Simulation summary

We ran r2SCAN+rVV10 on Ca$_{2}$Te$_{3}$Y (space group Immm) (remark: metallic, and in good metals electrons carry most of the heat) and found that its Pugh's ductility index (B/G) is 1.63, its longitudinal sound velocity is 4.26 km s⁻¹, its sound velocity v$_{T}$ (shear mode) is 2.48 km s⁻¹, its average speed of sound is 2.75 km s⁻¹, its Debye temperature θ$_{D}$ is 262 K and its minimum lattice thermal conductivity is 0.53 W m-1 K-1.

When ordered La$_{3}$IrTe$_{0.5}$Se$_{1.5}$ (space group C2/m) is calculated with HSE06, the calculated band-gap energy is 0.0 eV.

When Cl$_{6}$CsErPb (space group P312) is calculated with r2SCAN+rVV10, the splitting of the top two valence bands is 0.74 eV.

We ran HSE06 on the Ir 4f7/2 core level of B$_{4}$Ir$_{4}$La (space group P4$_{2}$/n) and found that its core-level binding energy referenced to the Fermi level is 60.14 eV.